DFT results

HSE06+D3 predicts that monoclinic Ga₄TeSeS₂ (space group Pm) has a volume of the conventional unit cell of 201.5 Å³ and a number of atoms in the cell of 8.
MACE-MPA-0 (machine-learned potential) predicts that RuNiGe4 (space group R-3m) has a volume of the conventional unit cell (hexagonal axes, 18 atoms) of 298.3 Å³.
r2SCAN meta-GGA gives hexagonal YZnAl intermetallic (space group P6₃/mmc) a volume of the conventional unit cell of 124.1 Å³ and a number of atoms in the cell of 6.
MACE-MPA-0 (machine-learned potential) gives CaLa2O4 (space group Fd-3m) a volume of the conventional unit cell of 1060 Å³ and a number of atoms in the cell of 56.
r2SCAN meta-GGA gives orthorhombic Mg₂WMoN₄ (magnesium tungsten molybdenum nitride) (space group Pmmn) a volume of the conventional unit cell (16 atoms) of 154.7 Å³.
HSE06 hybrid DFT predicts that wurtzite CdSe (space group P63mc) has a volume of the conventional unit cell of 116.0 Å³ and a number of formula units Z of 2.
r²SCAN+rVV10 gives YIn3O6 (space group R3) a volume of the conventional unit cell (hexagonal axes) of 392.6 Å³ and a number of atoms in the cell of 30.
SCAN predicts that trigonal KPS₂ (space group P3̄m1) has a volume of the conventional unit cell (Z = 1) of 85.56 Å³.
MACE-MPA-0+D3(BJ) (machine-learned potential) predicts that C16H4F10N4 (space group P-1) has a volume of the conventional unit cell (Z = 1) of 363.6 Å³.
r2SCAN meta-GGA gives orthorhombic Eu₂Si (europium silicide) (space group Pnma) a volume of the conventional unit cell (Z = 4) of 350.4 Å³.
r2SCAN meta-GGA predicts that monoclinic Fe₅Ge₂ (iron germanide) (space group C2/m) has a volume of the conventional unit cell of 174.9 Å³, a number of atoms in the cell of 14 and a volume per atom of 12.49 Å³.
DFT (PBEsol) gives orthorhombic NbWMo₂ intermetallic (space group Imm2) a volume of the conventional unit cell of 127.1 Å³ and a number of formula units Z of 2.